First-principles data

Crystal	Space group	Method	Remark	Result
trigonal Sn2Rb3O3Br	P-3m1, No. 164	r2SCAN+rVV10	-	net moment 0.00 μB/formula unit
orthorhombic HfSc4N5	Immm, No. 71	r2SCAN meta-GGA	-	total moment μ_tot 0.00 μB per formula unit
orthorhombic Al2GaFeMg2O8	Imm2, No. 44	r2SCAN+U	-	net magnetic moment 0.00 μB per formula unit
marcasite-type MnSb2	Pnnm	DFT (PBE)	-	total spin moment per formula unit 0.00 μB
hexagonal Ni3Li5N3	P-62m, No. 189	r2SCAN meta-GGA	-	total spin moment per formula unit 0.00 μB
monoclinic CrZrSe4	P2/m, No. 10	SCAN	-	total magnetic moment 2.41 μB/formula unit
tetragonal Ga5PtU	P4/mmm, No. 123	HSEsol	doubtful; other calculations of this phase find no net moment	total magnetic moment 1.96 μB/formula unit
tetragonal Ti4CaO9	P4/n, No. 85	r2SCAN meta-GGA	-	total moment μ_tot 0.00 μB per formula unit